{"formula": "ZrIrAl", "sg": "Amm2, orthorhombic", "xc": "DFT-r2SCAN", "reflectivity at 450 nm [%]": 48, "reflectivity at 550 nm [%]": 55, "reflectivity at 633 nm [%]": 57, "reflectivity at 650 nm [%]": 57}
{"formula": "Cs6PdSb2", "sg": "R-3m, rhombohedral", "xc": "r2SCAN+rVV10", "reflectivity at 450 nm [%]": 34, "reflectivity at 550 nm [%]": 30, "reflectivity at 633 nm [%]": 24, "reflectivity at 650 nm [%]": 26}
{"formula": "CaLaZn10", "sg": "Pmmm, orthorhombic", "xc": "DFT-r2SCAN", "reflectivity at 450 nm [%]": 65, "reflectivity at 550 nm [%]": 61, "reflectivity at 633 nm [%]": 61, "reflectivity at 650 nm [%]": 61}
{"formula": "CsCl-type TiRu", "xc": "DFT-r2SCAN", "reflectivity at 450 nm [%]": 64, "reflectivity at 550 nm [%]": 60, "reflectivity at 633 nm [%]": 59, "reflectivity at 650 nm [%]": 58}
{"formula": "Ta7Ru6B8", "sg": "P6/m, hexagonal", "xc": "DFT-r2SCAN", "reflectivity at 450 nm [%]": 59, "reflectivity at 550 nm [%]": 57, "reflectivity at 633 nm [%]": 55, "reflectivity at 650 nm [%]": 56}
{"formula": "Ti5Sn3S", "sg": "P63/mcm", "xc": "DFT-r2SCAN", "reflectivity at 450 nm [%]": 45, "reflectivity at 550 nm [%]": 45, "reflectivity at 633 nm [%]": 51, "reflectivity at 650 nm [%]": 51}
{"formula": "Sr5Al5Si", "sg": "P-6m2, hexagonal", "xc": "DFT-r2SCAN", "reflectivity at 450 nm [%]": 51, "reflectivity at 550 nm [%]": 53, "reflectivity at 633 nm [%]": 54, "reflectivity at 650 nm [%]": 54}
{"formula": "SrRh12B6", "sg": "R-3m, rhombohedral", "xc": "DFT-r2SCAN", "reflectivity at 450 nm [%]": 55, "reflectivity at 550 nm [%]": 56, "reflectivity at 633 nm [%]": 60, "reflectivity at 650 nm [%]": 61}
{"formula": "LuCu6O8", "sg": "Fm-3m, cubic", "xc": "DFT-r2SCAN", "reflectivity at 450 nm [%]": 21, "reflectivity at 550 nm [%]": 19, "reflectivity at 633 nm [%]": 24, "reflectivity at 650 nm [%]": 24}
{"formula": "ZrTiCS", "sg": "P63mc", "xc": "DFT-r2SCAN", "reflectivity at 450 nm [%]": 34, "reflectivity at 550 nm [%]": 42, "reflectivity at 633 nm [%]": 45, "reflectivity at 650 nm [%]": 47}
{"formula": "Ag5Al4", "sg": "I4/mmm", "xc": "DFT-r2SCAN", "reflectivity at 450 nm [%]": 67, "reflectivity at 550 nm [%]": 67, "reflectivity at 633 nm [%]": 74, "reflectivity at 650 nm [%]": 75}
{"formula": "La2Cu5Al12", "sg": "R-3m, rhombohedral", "xc": "DFT-r2SCAN", "reflectivity at 450 nm [%]": 66, "reflectivity at 550 nm [%]": 69, "reflectivity at 633 nm [%]": 72, "reflectivity at 650 nm [%]": 72}
{"formula": "LaCoAl5", "sg": "P4/mmm, tetragonal", "xc": "DFT-r2SCAN", "reflectivity at 450 nm [%]": 57, "reflectivity at 550 nm [%]": 52, "reflectivity at 633 nm [%]": 47, "reflectivity at 650 nm [%]": 46}
{"formula": "La8Si5Bi", "sg": "I-4, tetragonal", "xc": "DFT-r2SCAN", "reflectivity at 450 nm [%]": 44, "reflectivity at 550 nm [%]": 43, "reflectivity at 633 nm [%]": 43, "reflectivity at 650 nm [%]": 44}
{"formula": "Ca2LaMg9", "sg": "R-3m, rhombohedral", "xc": "DFT-r2SCAN", "reflectivity at 450 nm [%]": 64, "reflectivity at 550 nm [%]": 63, "reflectivity at 633 nm [%]": 71, "reflectivity at 650 nm [%]": 72}
{"formula": "MgNiIn", "sg": "Pnma, orthorhombic", "xc": "DFT-r2SCAN", "reflectivity at 450 nm [%]": 44, "reflectivity at 550 nm [%]": 50, "reflectivity at 633 nm [%]": 60, "reflectivity at 650 nm [%]": 61}